DFT results

TaVN2 in P4/mmm | GGA-PBEsol (remark: not the ground state; doubtful) | unit cell volume 38.62 Å³ | number of formula units Z 1
FeTa2S6 in Cm | r²SCAN+rVV10 | cell volume V (18 atoms) 330.7 Å³
ScIn4N5 in I-4m2 | MS0 | cell volume V 310.9 Å³ | number of formula units Z 2 | volume per atom 15.55 Å³
AgHf4S8 in R-3m | r²SCAN | unit cell volume (hexagonal axes, Z = 3) 894.3 Å³ | volume per atom 22.93 Å³
Rb2KOCl in Cmcm | GGA-PBEsol | volume of the unit cell 567.3 Å³ | number of atoms in the cell 20
RbSiH3 in R3m | r²SCAN+rVV10 | cell volume (hexagonal axes) 299.7 Å³ | number of formula units Z 3
ZnGeN2 in P3m1 | MACE-MPA-0 (machine-learned potential) | cell volume 48.31 Å³ | number of atoms in the cell 4
Ca2ZnBiSb in Cmc2_1 | r²SCAN+rVV10 | unit cell volume 565.8 Å³ | number of formula units Z 4 | volume per atom 28.29 Å³
LaNi2H7 in Amm2 | GGA-PBEsol | conventional cell volume 150.0 Å³ | number of formula units Z 2
Cd2AlNS2 in Cmc2_1 | r²SCAN | conventional cell volume (Z = 4) 461.0 Å³ | volume per atom 19.21 Å³
Cs4EuCl6 in R-3c | r²SCAN+rVV10 | unit cell volume (hexagonal axes) 2441 Å³ | number of atoms in the cell 66
Cu6SnWSe4S4 in Imm2 | optB88-vdW | cell volume V (32 atoms) 705.5 Å³ | volume per atom 22.05 Å³
La6GeSb2Te3 in C2/m | r²SCAN+rVV10 | volume of the conventional unit cell 809.5 Å³ | number of formula units Z 2
CoNi2Al2 in I4/mmm | r²SCAN | cell volume (Z = 2) 112.6 Å³
Rb3YAs2 in Ibam | r²SCAN+rVV10 | cell volume V (Z = 4) 936.7 Å³
LiCa3P2H in Pnma | r²SCAN | unit cell volume 541.8 Å³ | number of atoms in the cell 28
KHgO in C2/m | MACE-MPA-0 (machine-learned potential) | unit cell volume 312.2 Å³ | number of atoms in the cell 12 | volume per atom 26.02 Å³
Cd2HgS3 in P3m1 | GGA-PBE | volume of the unit cell 157.6 Å³ | number of atoms in the cell 6 | volume per atom 26.27 Å³
Al3B2As5 in Imm2 | GGA-PBEsol | unit cell volume 375.6 Å³ | number of formula units Z 2
chalcopyrite ZnSnAs2 in I-42d | PBE+D3 | conventional cell volume 403.5 Å³ | number of formula units Z 4
MgYZn2Pb in I-4m2 | DFT-LDA | volume of the unit cell 202.4 Å³ | number of atoms in the cell 10
Mn3Ag2Cu5 in P4/mmm | GGA-PBEsol | volume of the unit cell (Z = 1) 131.4 Å³
MnCoPt2Al2 in P4/mmm | r²SCAN | volume of the conventional unit cell (Z = 1) 81.12 Å³ | volume per atom 13.52 Å³
KScSeTe in R3m | GGA-PBEsol | cell volume (hexagonal axes, Z = 3) 338.8 Å³
K2NaGaAs2 in Ibam | GGA-PBE | cell volume V 680.2 Å³ | number of formula units Z 4 | volume per atom 28.34 Å³
CaMnF6 in R-3m | r²SCAN+rVV10 | conventional cell volume (hexagonal axes, Z = 3) 270.2 Å³
Ca2PdZn2 in C2/m | HSE | unit cell volume (10 atoms) 226.5 Å³ | volume per atom 22.65 Å³
ErFeZn2 in P1 | r²SCAN | cell volume V 1397 Å³ | number of atoms in the cell 80
YCuOSe in P4/nmm | r²SCAN+D3(BJ)-ATM | unit cell volume (Z = 2) 129.2 Å³ | volume per atom 16.15 Å³
GeSiO4 in P-421m | PET-OMAD-S (machine-learned potential) | unit cell volume 103.3 Å³ | number of formula units Z 2
wolframite-type InTaO4 | GGA-PBEsol | unit cell volume (Z = 2) 145.3 Å³
V2GaB in P6_3/mmc | BEEF-vdW | volume of the unit cell (8 atoms) 100.9 Å³